First-principles data

CaMgPd2Al2 (P-3m1) by r²SCAN => V_zz(Ca) -1.59 ×10²¹ V/m², EFG asymmetry (Ca) 0.00, absolute value of the nuclear quadrupole coupling constant of calcium 1.57 MHz, highest nuclear quadrupole resonance frequency of calcium 0.336 MHz, V_zz(Mg) 0.90 ×10²¹ V/m², EFG asymmetry (Mg) 0.00
ZnTaZr2 (Pmmm, no. 47) by r²SCAN => V_zz(Zr) 1.82 ×10²¹ V/m², EFG asymmetry (Zr) 1, absolute value of the nuclear quadrupole coupling constant of zirconium 7.75 MHz, highest nuclear quadrupole resonance frequency of zirconium 2.05 MHz, V_zz(Ta) -17.6 ×10²¹ V/m², EFG asymmetry (Ta) 0.83
Li2SnSe3·7H2O (P-1) by r2SCAN+rVV10 => V_zz(Sn) -12.9 ×10²¹ V/m², EFG asymmetry (Sn) 0.70
AlPtMg (Pnma, no. 62) by r²SCAN => V_zz(Mg) 0.79 ×10²¹ V/m², EFG asymmetry (Mg) 0.35, absolute value of the nuclear quadrupole coupling constant of magnesium 3.80 MHz, highest nuclear quadrupole resonance frequency of magnesium 1.11 MHz, V_zz(Al) -1.25 ×10²¹ V/m², EFG asymmetry (Al) 0.64
La4GeS2 (Cmcm, no. 63) by r2SCAN+rVV10 => V_zz(Ge) -7.31 ×10²¹ V/m², EFG asymmetry (Ge) 0.55, absolute value of the nuclear quadrupole coupling constant of germanium 34.6 MHz, highest nuclear quadrupole resonance frequency of germanium 5.63 MHz
Mg3Ag4Ga2 (C2/m) by r²SCAN => V_zz(Ga) 2.93 ×10²¹ V/m², EFG asymmetry (Ga) 0.40, absolute value of the nuclear quadrupole coupling constant of gallium 12.1 MHz, highest nuclear quadrupole resonance frequency of gallium 6.22 MHz
Cu2FeGeS4 (I-42m) by r²SCAN => V_zz(Cu) -1.10 ×10²¹ V/m², EFG asymmetry (Cu) 0.08, absolute value of the nuclear quadrupole coupling constant of copper 5.83 MHz, highest nuclear quadrupole resonance frequency of copper 2.92 MHz, V_zz(Fe) -11.1 ×10²¹ V/m², EFG asymmetry (Fe) 0.02
RuMnAs (Pnma, no. 62) by r²SCAN => V_zz(Mn) -1.51 ×10²¹ V/m², EFG asymmetry (Mn) 0.52, absolute value of the nuclear quadrupole coupling constant of manganese 12.1 MHz, highest nuclear quadrupole resonance frequency of manganese 3.46 MHz, V_zz(Ru) -3.06 ×10²¹ V/m², EFG asymmetry (Ru) 0.59
Y2Ru5GeSi2 (P4/mbm) by r²SCAN => V_zz(Y) -9.57 ×10²¹ V/m², EFG asymmetry (Y) 0.95, V_zz(Ge) 8.50 ×10²¹ V/m², EFG asymmetry (Ge) 0.00, absolute value of the nuclear quadrupole coupling constant of germanium 40.3 MHz, highest nuclear quadrupole resonance frequency of germanium 6.71 MHz
monoclinic double perovskite NbScSr2O6 by r²SCAN => V_zz(Sr) -3.84 ×10²¹ V/m², EFG asymmetry (Sr) 0.55, absolute value of the nuclear quadrupole coupling constant of strontium 28.3 MHz, highest nuclear quadrupole resonance frequency of strontium 4.61 MHz, V_zz(Sc) 0.34 ×10²¹ V/m², EFG asymmetry (Sc) 0.59
Au2CuHf (Pmmn, no. 59) by r²SCAN => V_zz(Cu) 1.43 ×10²¹ V/m², EFG asymmetry (Cu) 0.85
Rh4WTi5 (P4/mmm, no. 123) by r²SCAN => V_zz(W) 27.7 ×10²¹ V/m², EFG asymmetry (W) 0.00
Zn6ScY2 (P6/mmm, no. 191) by r²SCAN => V_zz(Y) -2.99 ×10²¹ V/m², EFG asymmetry (Y) 0.00, V_zz(Sc) -1.61 ×10²¹ V/m², EFG asymmetry (Sc) 0.00, absolute value of the nuclear quadrupole coupling constant of scandium 8.59 MHz, highest nuclear quadrupole resonance frequency of scandium 1.84 MHz
BaMg11Pd (C2/m) by r²SCAN => V_zz(Ba) 4.49 ×10²¹ V/m², EFG asymmetry (Ba) 0.41, absolute value of the nuclear quadrupole coupling constant of barium 25.6 MHz, highest nuclear quadrupole resonance frequency of barium 13.2 MHz, V_zz(Pd) -2.71 ×10²¹ V/m², EFG asymmetry (Pd) 0.95
K2ZrS3 (Cmcm) by r2SCAN+rVV10 => V_zz(K) -1.40 ×10²¹ V/m², EFG asymmetry (K) 0.56, absolute value of the nuclear quadrupole coupling constant of potassium 2.04 MHz, highest nuclear quadrupole resonance frequency of potassium 1.07 MHz, V_zz(Zr) 3.51 ×10²¹ V/m², EFG asymmetry (Zr) 0.62
Y4C2BiS (P-6m2) by r²SCAN => V_zz(S) 1.64 ×10²¹ V/m², EFG asymmetry (S) 0.00, absolute value of the nuclear quadrupole coupling constant of sulfur 2.75 MHz, highest nuclear quadrupole resonance frequency of sulfur 1.37 MHz
FeZr3N (Cmcm, no. 63) by r²SCAN => V_zz(Fe) 3.14 ×10²¹ V/m², EFG asymmetry (Fe) 0.84, V_zz(N) 0.64 ×10²¹ V/m², EFG asymmetry (N) 0.44, absolute value of the nuclear quadrupole coupling constant of nitrogen 0.316 MHz, highest nuclear quadrupole resonance frequency of nitrogen 0.272 MHz
Gd2BaSi3O10 (P21/m, no. 11) by r²SCAN => V_zz(Ba) 8.73 ×10²¹ V/m², EFG asymmetry (Ba) 0.19, absolute value of the nuclear quadrupole coupling constant of barium 49.8 MHz, highest nuclear quadrupole resonance frequency of barium 25.1 MHz, V_zz(Gd) 11.9 ×10²¹ V/m², EFG asymmetry (Gd) 0.59
Sn2NiZr6H10 (P-62c, no. 190) by r²SCAN => V_zz(Ni) -2.70 ×10²¹ V/m², EFG asymmetry (Ni) 0.00, absolute value of the nuclear quadrupole coupling constant of nickel 10.6 MHz, highest nuclear quadrupole resonance frequency of nickel 5.29 MHz, V_zz(Sn) 11.2 ×10²¹ V/m², EFG asymmetry (Sn) 0.00
InAu6 (R-3, no. 148) by r²SCAN => V_zz(In) -0.70 ×10²¹ V/m², EFG asymmetry (In) 0.00, absolute value of the nuclear quadrupole coupling constant of indium 13.1 MHz, highest nuclear quadrupole resonance frequency of indium 2.19 MHz
InAu3Pd6 (P21/m, no. 11) by r²SCAN => V_zz(In) 3.82 ×10²¹ V/m², EFG asymmetry (In) 0.67, absolute value of the nuclear quadrupole coupling constant of indium 71.3 MHz, highest nuclear quadrupole resonance frequency of indium 11.4 MHz
Hg3GeS2F6 (P-3m1) by r2SCAN+rVV10 => V_zz(Ge) 0.80 ×10²¹ V/m², EFG asymmetry (Ge) 0.00, absolute value of the nuclear quadrupole coupling constant of germanium 3.77 MHz, highest nuclear quadrupole resonance frequency of germanium 0.629 MHz, V_zz(S) -7.03 ×10²¹ V/m², EFG asymmetry (S) 0.00
Au2Fr2P2Se6 (C2/m, no. 12) by r2SCAN+rVV10 => V_zz(Fr) 11.3 ×10²¹ V/m², EFG asymmetry (Fr) 0.29, V_zz(P) -1.63 ×10²¹ V/m², EFG asymmetry (P) 0.31
AgRuCa4 (C2/c, no. 15) by r²SCAN => V_zz(Ru) -9.89 ×10²¹ V/m², EFG asymmetry (Ru) 0.15, absolute value of the nuclear quadrupole coupling constant of ruthenium 110 MHz, highest nuclear quadrupole resonance frequency of ruthenium 32.9 MHz, V_zz(Ag) -2.81 ×10²¹ V/m², EFG asymmetry (Ag) 0.93
ULi2I6 (P-31c, no. 163) by r2SCAN+rVV10 => V_zz(I) 8.35 ×10²¹ V/m², EFG asymmetry (I) 0.13, absolute value of the nuclear quadrupole coupling constant of iodine 139 MHz, highest nuclear quadrupole resonance frequency of iodine 41.5 MHz
Pb2AgTeO6 (R3, no. 146) by r²SCAN => V_zz(Ag) 3.79 ×10²¹ V/m², EFG asymmetry (Ag) 0.00, V_zz(Te) 2.21 ×10²¹ V/m², EFG asymmetry (Te) 0.00
In4Rh (P4/mmm, no. 123) by r²SCAN => V_zz(In) 17.5 ×10²¹ V/m², EFG asymmetry (In) 0.25, absolute value of the nuclear quadrupole coupling constant of indium 326 MHz, highest nuclear quadrupole resonance frequency of indium 54.0 MHz
Bi2ZrF11 (Ibam) by r²SCAN => V_zz(Bi) -23.4 ×10²¹ V/m², EFG asymmetry (Bi) 0.96, absolute value of the nuclear quadrupole coupling constant of bismuth 239 MHz, highest nuclear quadrupole resonance frequency of bismuth 36.7 MHz, V_zz(Zr) 6.24 ×10²¹ V/m², EFG asymmetry (Zr) 0.86
Pt3Hf2Mg (Imma, no. 74) by r²SCAN => V_zz(Mg) -0.15 ×10²¹ V/m², EFG asymmetry (Mg) 0.79, absolute value of the nuclear quadrupole coupling constant of magnesium 0.742 MHz, highest nuclear quadrupole resonance frequency of magnesium 0.203 MHz
NiY2P2 (P63/mmc, no. 194) by r²SCAN => V_zz(Y) -1.23 ×10²¹ V/m², EFG asymmetry (Y) 0.00, V_zz(Ni) 4.42 ×10²¹ V/m², EFG asymmetry (Ni) 0.00, absolute value of the nuclear quadrupole coupling constant of nickel 17.3 MHz, highest nuclear quadrupole resonance frequency of nickel 8.66 MHz
MgTaPt2 (Pmm2) by r²SCAN => V_zz(Mg) 0.99 ×10²¹ V/m², EFG asymmetry (Mg) 0.69, absolute value of the nuclear quadrupole coupling constant of magnesium 4.76 MHz, highest nuclear quadrupole resonance frequency of magnesium 1.33 MHz, V_zz(Ta) -13.2 ×10²¹ V/m², EFG asymmetry (Ta) 0.11
InAu3Ag2 (Cmmm, no. 65) by r²SCAN => V_zz(In) 2.09 ×10²¹ V/m², EFG asymmetry (In) 0.60, absolute value of the nuclear quadrupole coupling constant of indium 39.0 MHz, highest nuclear quadrupole resonance frequency of indium 6.31 MHz